First-principles data

CaYGeBr [P3m1] | r²SCAN | cell volume V (Z = 1): 117.7 Å³
MgVO₃ [Cmcm] | r2SCAN+U+rVV10 | unit cell volume: 276.0 Å³ | number of formula units Z: 4 | volume per atom: 13.80 Å³
Zn₄TeBr₆ [F-43m] | r²SCAN | volume of the unit cell: 1546 Å³ | number of atoms in the cell: 44
InGaAl2SbAs3 [Cm] | PET-OMAD-S (machine-learned potential) | volume of the conventional unit cell: 408.6 Å³ | number of formula units Z: 2
Ti₂Ga [P6₃/mmc] | MACE-MPA-0 (machine-learned potential) | cell volume (Z = 2): 97.51 Å³
LaY₂RhPd₂Ge₃ [Amm2] | PBEsol | cell volume V (Z = 2): 347.7 Å³
LuAlO₃ [P6₃/mmc] | PBEsol | unit cell volume: 113.3 Å³ | number of atoms in the cell: 10 | volume per atom: 11.33 Å³
ordered Mg₀.₂₅Zn₀.₇₅O [Cm] | PBEsol | unit-cell volume (16 atoms): 189.7 Å³
MnCo [Pm-3m] | PET-OMat-S (machine-learned potential) | volume of the conventional unit cell (2 atoms): 23.16 Å³
Zr₃O₃N₂ [Cmcm] | r²SCAN | unit-cell volume: 458.6 Å³ | number of atoms in the cell: 32
MgCuInTe₃ [Cm] | HSE06 | conventional cell volume (12 atoms): 379.0 Å³
In₃AlAs₂P₂ [Fmm2] | r²SCAN | cell volume (32 atoms): 817.4 Å³